Hf₂ScLi₄N₅ (P2₁/m, no. 11) / DFT (r2SCAN) / density: 6.82 g/cm³ / energy above competing phases: 2 meV/atom / cohesive energy: 5.41 eV/atom
RhZnSr₂O₆ (I4/m, no. 87) / DFT (r2SCAN) / elastic constant (C11): 231 GPa / elastic constant (C12): 86.0 GPa / elastic constant (C13): 122 GPa / elastic constant (C33): 200 GPa / elastic constant (C44): 29.2 GPa / elastic constant (C66): 55.5 GPa